{"formula": "WMgCa2O6", "sg": "R-3", "xc": "r2SCAN meta-GGA", "calculated density [g/cm³]": 5.49, "ΔE vs. competing phases [meV per atom]": 23, "energy of cohesion [eV per atom]": 6.08}
{"formula": "GaPd4Si3", "sg": "R3", "xc": "r2SCAN+rVV10", "calculated density [g/cm³]": 8.57, "ΔE vs. competing phases [meV per atom]": 133, "energy of cohesion [eV per atom]": 4.83, "density of states at the Fermi level [per eV per atom]": 0.36}
{"formula": "Zn2P2S6", "sg": "C2", "xc": "r2SCAN+rVV10", "calculated density [g/cm³]": 2.96, "ΔE vs. competing phases [meV per atom]": 18, "energy of cohesion [eV per atom]": 3.40, "experimental value": "Zn2P2S6 (monoclinic, C2/m): density 3.18 g/cm³"}
{"formula": "LaLiF4", "sg": "P-6m2", "xc": "GGA-PBEsol", "calculated density [g/cm³]": 5.083, "⟨d_NN⟩ [Å]": 2.354, "unit-cell parameter a [Å]": 4.020, "c [Å]": 5.178, "average distance from the Li site to its 3 nearest neighbors [Å]": 2.321}
{"formula": "NaFe3O2N2", "sg": "Pc", "xc": "r2SCAN meta-GGA", "calculated density [g/cm³]": 4.30, "ΔE vs. competing phases [meV per atom]": 90, "energy of cohesion [eV per atom]": 4.67}
{"formula": "YScCu2Al", "sg": "P42/mnm", "xc": "r2SCAN meta-GGA", "calculated density [g/cm³]": 5.16, "ΔE vs. competing phases [meV per atom]": 54, "energy of cohesion [eV per atom]": 4.25, "density of states at the Fermi level [per eV per atom]": 0.79}
{"formula": "xenotime-type ScPO4", "xc": "r2SCAN+D4", "calculated density [g/cm³]": 3.73, "ΔE vs. competing phases [meV per atom]": -170, "experimental value": "density 3.7 g/cm³ (tetragonal)"}
{"formula": "LaN2", "sg": "Immm", "xc": "GGA-PBEsol", "calculated density [g/cm³]": 6.13, "density of states at the Fermi level [per eV per atom]": 0.63}
{"formula": "GaGeTe3", "sg": "R-3", "xc": "r2SCAN+rVV10", "calculated density [g/cm³]": 5.90, "ΔE vs. competing phases [meV per atom]": 64, "energy of cohesion [eV per atom]": 3.08}
{"formula": "ScPt2Ga", "sg": "Fm-3m", "xc": "GGA-PBE", "calculated density [g/cm³]": 12.71, "ΔE vs. competing phases [meV per atom]": 35, "energy of cohesion [eV per atom]": 5.40, "density of states at the Fermi level [per eV per atom]": 0.45}
{"formula": "FeNa2O3", "sg": "C2", "xc": "r2SCAN meta-GGA", "calculated density [g/cm³]": 3.93, "energy of cohesion [eV per atom]": 4.21}
{"formula": "PtPaSi", "sg": "P6_3/mmc", "xc": "r2SCAN meta-GGA", "calculated density [g/cm³]": 12.71, "energy of cohesion [eV per atom]": 6.60, "density of states at the Fermi level [per eV per atom]": 0.787}
{"formula": "Al8W2Nb", "sg": "C2/m", "xc": "GGA-PBE", "calculated density [g/cm³]": 6.59, "ΔE vs. competing phases [meV per atom]": 28, "energy of cohesion [eV per atom]": 4.88, "density of states at the Fermi level [per eV per atom]": 0.55}
{"formula": "Os2LiP2", "sg": "I4/mmm", "xc": "GGA-PBE", "calculated density [g/cm³]": 9.92, "ΔE vs. competing phases [meV per atom]": 55, "energy of cohesion [eV per atom]": 5.48, "density of states at the Fermi level [per eV per atom]": 0.59}
{"formula": "VCs2As2", "sg": "Ibam", "xc": "r2SCAN+rVV10", "calculated density [g/cm³]": 4.40, "energy of cohesion [eV per atom]": 3.20}
{"formula": "BiAuLi2", "sg": "F-43m", "xc": "r2SCAN+rVV10", "calculated density [g/cm³]": 9.25, "ΔE vs. competing phases [meV per atom]": 24, "energy of cohesion [eV per atom]": 2.85, "density of states at the Fermi level [per eV per atom]": 0.10}
{"formula": "NaNdC2O6", "sg": "Pmc2_1", "xc": "GGA-PBE", "calculated density [g/cm³]": 3.99, "ΔE vs. competing phases [meV per atom]": -92}
{"formula": "OsNa2F6", "sg": "P-31m", "xc": "r2SCAN+rVV10", "calculated density [g/cm³]": 4.97, "ΔE vs. competing phases [meV per atom]": 29, "energy of cohesion [eV per atom]": 4.24}
{"formula": "Hg2GeSe4", "sg": "I-4", "xc": "r2SCAN+rVV10", "calculated density [g/cm³]": 7.09, "ΔE vs. competing phases [meV per atom]": -13, "energy of cohesion [eV per atom]": 2.62, "experimental value": "density 7.223 g/cm³ (low-temperature tetragonal, 298 K, calculated from lattice parameters, X-ray)"}
{"formula": "RhGaO3", "sg": "R-3", "xc": "r2SCAN meta-GGA", "calculated density [g/cm³]": 7.19, "energy of cohesion [eV per atom]": 4.79}
{"formula": "CaIr2Zn2", "sg": "P4/nmm", "xc": "r2SCAN meta-GGA", "calculated density [g/cm³]": 10.50, "energy of cohesion [eV per atom]": 4.10, "density of states at the Fermi level [per eV per atom]": 0.65}
{"formula": "Pb3CdCa5", "sg": "P6_3/mcm", "xc": "r2SCAN meta-GGA", "calculated density [g/cm³]": 5.70, "ΔE vs. competing phases [meV per atom]": 35, "energy of cohesion [eV per atom]": 2.83, "density of states at the Fermi level [per eV per atom]": 0.67}
{"formula": "SnGe4Te5", "sg": "Cm", "xc": "r2SCAN+rVV10", "calculated density [g/cm³]": 6.11, "energy of cohesion [eV per atom]": 3.30}
{"formula": "AlPdLi2", "sg": "F-43m", "xc": "r2SCAN meta-GGA", "calculated density [g/cm³]": 4.35, "ΔE vs. competing phases [meV per atom]": -4, "density of states at the Fermi level [per eV per atom]": 0.35}
{"formula": "Cu2PdBr4", "sg": "P4/mcc", "xc": "r2SCAN+rVV10", "calculated density [g/cm³]": 5.48, "ΔE vs. competing phases [meV per atom]": 49, "energy of cohesion [eV per atom]": 3.00}
{"formula": "CuMn2O4", "sg": "I41/a", "xc": "r2SCAN+U", "calculated density [g/cm³]": 5.35, "density of states at the Fermi level [per eV per atom]": 0.46, "experimental value": "CuMn2O4 (Fd-3m): density 5.01 g/cm³"}
{"formula": "Ni16Nb6Si7", "sg": "Fm-3m", "xc": "r2SCAN meta-GGA", "calculated density [g/cm³]": 8.07, "ΔE vs. competing phases [meV per atom]": -61, "energy of cohesion [eV per atom]": 5.64, "density of states at the Fermi level [per eV per atom]": 0.63}
{"formula": "Sr2CrOsO6", "sg": "Fm-3m", "xc": "r2SCAN meta-GGA", "calculated density [g/cm³]": 7.18, "energy of cohesion [eV per atom]": 5.65}
{"formula": "HfBaN2", "sg": "P4/nmm", "xc": "r2SCAN+rVV10", "calculated density [g/cm³]": 8.05, "ΔE vs. competing phases [meV per atom]": -128, "energy of cohesion [eV per atom]": 6.27}
{"formula": "Tl4I4O3", "sg": "Cm", "xc": "r2SCAN+rVV10", "calculated density [g/cm³]": 6.97, "ΔE vs. competing phases [meV per atom]": 53, "energy of cohesion [eV per atom]": 2.78}
{"formula": "AlReTcO6", "sg": "P42nm", "xc": "r2SCAN meta-GGA", "calculated density [g/cm³]": 7.48, "ΔE vs. competing phases [meV per atom]": 10, "energy of cohesion [eV per atom]": 5.96}
{"formula": "InCo2Ce2", "sg": "P4/mbm", "xc": "r2SCAN meta-GGA", "calculated density [g/cm³]": 8.46, "energy of cohesion [eV per atom]": 4.16, "density of states at the Fermi level [per eV per atom]": 0.98}